First-principles data

When a Li substitutional on Zn in orthorhombic Hg2ZnS3 (Cmc21) is calculated with r2SCAN with HSE06 band edges, the transition level above valence band (+1/-1) is 0.31 eV and the transition level below conduction band (+1/-1) is 0.95 eV.